{"formula": "CsPb(CO3)F", "sg": "P-6m2", "case": "holes", "xc": "r²SCAN with spin–orbit coupling", "Seebeck coefficient at 900 K and a carrier concentration of 1e+18 cm⁻³ [uV/K]": 690, "Seebeck coefficient at 900 K and a carrier concentration of 1e+19 cm⁻³ [uV/K]": 492, "Seebeck coefficient at 900 K and a carrier concentration of 1e+20 cm⁻³ [uV/K]": 296, "Seebeck coefficient at 900 K and a carrier concentration of 1e+21 cm⁻³ [uV/K]": 115}
{"formula": "SnTiGeO6", "sg": "P-31c, no. 163", "case": "holes", "xc": "r²SCAN with spin–orbit coupling", "Seebeck coefficient at 900 K and a carrier concentration of 1e+18 cm⁻³ [uV/K]": 864, "Seebeck coefficient at 900 K and a carrier concentration of 1e+19 cm⁻³ [uV/K]": 665, "Seebeck coefficient at 900 K and a carrier concentration of 1e+20 cm⁻³ [uV/K]": 467, "Seebeck coefficient at 900 K and a carrier concentration of 1e+21 cm⁻³ [uV/K]": 274}
{"formula": "BaMg3TiN4", "sg": "Cm", "case": "holes", "xc": "r²SCAN with spin–orbit coupling", "Seebeck coefficient at 900 K and a carrier concentration of 1e+18 cm⁻³ [uV/K]": 815, "Seebeck coefficient at 900 K and a carrier concentration of 1e+19 cm⁻³ [uV/K]": 617, "Seebeck coefficient at 900 K and a carrier concentration of 1e+20 cm⁻³ [uV/K]": 419, "Seebeck coefficient at 900 K and a carrier concentration of 1e+21 cm⁻³ [uV/K]": 228}
{"formula": "SnInF3", "sg": "Cm, no. 8", "case": "electron carriers", "xc": "HSE06 with spin–orbit coupling", "Seebeck coefficient at 900 K and a carrier concentration of 1e+18 cm⁻³ [uV/K]": -740, "Seebeck coefficient at 900 K and a carrier concentration of 1e+19 cm⁻³ [uV/K]": -542, "Seebeck coefficient at 900 K and a carrier concentration of 1e+20 cm⁻³ [uV/K]": -345, "Seebeck coefficient at 900 K and a carrier concentration of 1e+21 cm⁻³ [uV/K]": -158}
{"formula": "NbAgCs2S4", "sg": "Fddd, no. 70", "case": "holes", "xc": "r²SCAN with spin–orbit coupling", "Seebeck coefficient at 900 K and a carrier concentration of 1e+18 cm⁻³ [uV/K]": 790, "Seebeck coefficient at 900 K and a carrier concentration of 1e+19 cm⁻³ [uV/K]": 591, "Seebeck coefficient at 900 K and a carrier concentration of 1e+20 cm⁻³ [uV/K]": 393, "Seebeck coefficient at 900 K and a carrier concentration of 1e+21 cm⁻³ [uV/K]": 196}
{"formula": "tetragonal YLiF4", "case": "holes", "xc": "r²SCAN with spin–orbit coupling", "remark": "The holes are so heavy that they may hop rather than move in bands, which the calculation assumes", "Seebeck coefficient at 900 K and a carrier concentration of 1e+18 cm⁻³ [uV/K]": 937, "Seebeck coefficient at 900 K and a carrier concentration of 1e+19 cm⁻³ [uV/K]": 739, "Seebeck coefficient at 900 K and a carrier concentration of 1e+20 cm⁻³ [uV/K]": 540, "Seebeck coefficient at 900 K and a carrier concentration of 1e+21 cm⁻³ [uV/K]": 342}
{"formula": "BeCu2GeS4", "sg": "I-42m, no. 121", "case": "electron carriers", "xc": "HSE06 with spin–orbit coupling", "Seebeck coefficient at 900 K and a carrier concentration of 1e+18 cm⁻³ [uV/K]": -630, "Seebeck coefficient at 900 K and a carrier concentration of 1e+19 cm⁻³ [uV/K]": -433, "Seebeck coefficient at 900 K and a carrier concentration of 1e+20 cm⁻³ [uV/K]": -243, "Seebeck coefficient at 900 K and a carrier concentration of 1e+21 cm⁻³ [uV/K]": -96}
{"formula": "CsGeTaS5", "sg": "P-1", "case": "holes", "xc": "HSE06 with spin–orbit coupling", "Seebeck coefficient at 900 K and a carrier concentration of 1e+18 cm⁻³ [uV/K]": 757, "Seebeck coefficient at 900 K and a carrier concentration of 1e+19 cm⁻³ [uV/K]": 560, "Seebeck coefficient at 900 K and a carrier concentration of 1e+20 cm⁻³ [uV/K]": 363, "Seebeck coefficient at 900 K and a carrier concentration of 1e+21 cm⁻³ [uV/K]": 175}